DFT results

CoMn7 (Fm-3m)
functional: SevenNet-0 (machine-learned potential)
remark: not the ground state
cell volume V: 347.5 Å³
number of atoms in the cell: 32

K2Sb2TeSe3 (P1)
functional: PET-OMat-S+D3(BJ) (machine-learned potential)
cell volume V (8 atoms): 267.2 Å³
volume per atom: 33.40 Å³

SmTbO2Br2 (P4mm)
functional: r²SCAN+rVV10
cell volume V (Z = 1): 122.0 Å³

YbAgGe (P-62m)
functional: HSE06+D3
cell volume V (Z = 3): 180.5 Å³

Li3Ga (Fm-3m)
functional: MACE-MPA-0 (machine-learned potential)
cell volume V: 260.1 Å³
number of formula units Z: 4

W2Ni6Mg3Zn (I4mm)
functional: PBEsol
cell volume V: 309.9 Å³
number of atoms in the cell: 24

Re2N (P63/mmc)
functional: LDA
cell volume V (Z = 2): 66.66 Å³
volume per atom: 11.11 Å³

Ag3InSn3Bi (Pmm2)
functional: PBEsol
cell volume V (8 atoms): 186.9 Å³